First-principles data

glassy AgSiSbTe (atomic ratio Ag:Si:Sb:Te = 5:23:21:51) | r2SCAN with HSE06's shift (remark: a learned potential made the glass) | n (λ = 1550 nm): 4.343
glassy AsTeSe (atomic ratio As:Te:Se = 47:31:22) | r2SCAN with HSE06's shift (remark: a learned potential made the glass) | n (λ = 1550 nm): 3.704